DFT results

Within DFT-r2SCAN, Hf4ZnGa11 (P4mm) is found to have a real relative permittivity (n² − k²) at 633 nm of 9.3 and an ε2 at 633 nm of 37. Within DFT-r2SCAN, La3MgCo (Pm-3m, No. 221) is found to have a real relative permittivity (n² − k²) at 633 nm of -2.3 and an ε2 at 633 nm of 15. BaRuSi (P4/nmm, No. 129) was studied in DFT-r2SCAN, where its real relative permittivity (n² − k²) at 633 nm equals 4.6 and its ε2 at 633 nm equals 7.5. ScNiPt2 (P4/mmm) was studied in DFT-r2SCAN, where its real relative permittivity (n² − k²) at 633 nm equals 10 and its ε2 at 633 nm equals 33. Pd4CuSn (C2/m, No. 12) was studied in DFT-r2SCAN, where its real relative permittivity (n² − k²) at 633 nm equals -8.4 and its ε2 at 633 nm equals 15. Within DFT-r2SCAN, Y3HfRu4 (P4/mmm) is found to have a real relative permittivity (n² − k²) at 633 nm of -0.75 and an ε2 at 633 nm of 14. Mg4Rh5Sn (P4/mmm, No. 123) was studied in DFT-r2SCAN, where its real relative permittivity (n² − k²) at 633 nm equals -5.7 and its ε2 at 633 nm equals 16. Li2BaZn2Si2 (R-3m, No. 166) was studied in DFT-r2SCAN, where its real relative permittivity (n² − k²) at 633 nm equals 6.7 and its ε2 at 633 nm equals 8.4.